1. Nd8O9Se3 [P21/m], (22-1)-oriented surface: r2SCAN adsorption energy of whole CH4 in r2SCAN -0.27 eV
2. Sc5Ir2O12 [C2/m], (11-2)-oriented surface: r2SCAN adsorption energy of whole CH4 in r2SCAN -0.26 eV
3. Ba3HfTi2N6 [P4/nmm], (001)-oriented surface: r2SCAN adsorption energy of whole CH4 in r2SCAN -0.12 eV